DFT results

At the DFT-r2SCAN level, Cu4CrTe4 in I-42m, no. 121 shows a saturation magnetisation μ_0M_s of 0.14 T and a DOS spin polarization at EF of 34 %.
According to DFT-r2SCAN, Sr5Ga2Ge in I4/mcm, no. 140 has a saturation magnetisation μ_0M_s of 0.062 T and a DOS spin polarization at EF of 62 %.
According to r2SCAN+U, NiV2(NH3)2O6 in Pnma has a saturation magnetisation μ_0M_s of 0.13 T.
At the DFT-r2SCAN level, VNiPt4 in Cmmm, no. 65 shows a saturation magnetisation μ_0M_s of 0.14 T and a DOS spin polarization at EF of -40 %.
At the DFT-r2SCAN level, Cs2LaF6 in P-62m, no. 189 shows a saturation magnetisation μ_0M_s of 0.065 T and a DOS spin polarization at EF of -100 %.
At the r2SCAN+rVV10 level, C12H16CuN2O8 in P-1, no. 2 shows a saturation magnetisation μ_0M_s of 0.035 T.
According to r2SCAN+U, RbNaPuCl6 in P-31c, no. 163 has a saturation magnetisation μ_0M_s of 0.15 T.
According to r2SCAN+U, Sr18Ni13O42 in P1 has a saturation magnetisation μ_0M_s of 0.050 T.
According to DFT-r2SCAN, V4NiRu5 in P4/mmm has a saturation magnetisation μ_0M_s of 0.058 T and a DOS spin polarization at EF of 49 %.
According to DFT-r2SCAN, BaSr2TcO6 in Pc, no. 7 has a saturation magnetisation μ_0M_s of 0.077 T and a DOS spin polarization at EF of 100 %.
According to DFT-r2SCAN, ScHfCo4 in F-43m, no. 216 has a saturation magnetisation μ_0M_s of 0.59 T and a DOS spin polarization at EF of -34 %.
According to DFT-r2SCAN, SrRu2O8 in R-3, no. 148 has a saturation magnetisation μ_0M_s of 0.13 T and a DOS spin polarization at EF of 100 %.
At the r2SCAN+U level, CrPaTaO6 in C2/c shows a saturation magnetisation μ_0M_s of 0.38 T.
According to r2SCAN+rVV10, Gd5CoSb2 in Pnma, no. 62 has a saturation magnetisation μ_0M_s of 2.10 T and a DOS spin polarization at EF of -16 %.
According to DFT-r2SCAN, FeRhPt6 in P4/mmm, no. 123 has a saturation magnetisation μ_0M_s of 0.67 T and a DOS spin polarization at EF of -31 %.
According to DFT-r2SCAN, Ba8PtAu2Zn in P2/m, no. 10 has a saturation magnetisation μ_0M_s of 0.006 T and a DOS spin polarization at EF of 4 %.
At the DFT-r2SCAN level, NbMnPd14 in P4/mmm, no. 123 shows a saturation magnetisation μ_0M_s of 0.25 T and a DOS spin polarization at EF of -22 %.
According to r2SCAN+rVV10, Ni5AsSe2 in I4/mmm has a saturation magnetisation μ_0M_s of 0.087 T and a DOS spin polarization at EF of -24 %.
According to DFT-r2SCAN, Co3Pd in I4/mmm, no. 139 has a saturation magnetisation μ_0M_s of 1.49 T and a DOS spin polarization at EF of -59 %.
According to DFT-r2SCAN, Ti2FeCo in Fm-3m, no. 225 has a saturation magnetisation μ_0M_s of 0.21 T and a DOS spin polarization at EF of 56 %.
According to DFT-r2SCAN, LuNiO3 in P21/c has a saturation magnetisation μ_0M_s of 0.23 T.
According to DFT-r2SCAN, Na3In3RhO8 in R-3m, no. 166 has a saturation magnetisation μ_0M_s of 0.060 T.
According to DFT-r2SCAN, Tl5Pu3O12 in P-62m, no. 189 has a saturation magnetisation μ_0M_s of 0.16 T and a DOS spin polarization at EF of 100 %.
At the DFT-r2SCAN level, MnCo2 in Fd-3m, no. 227 shows a saturation magnetisation μ_0M_s of 2.35 T and a DOS spin polarization at EF of -67 %.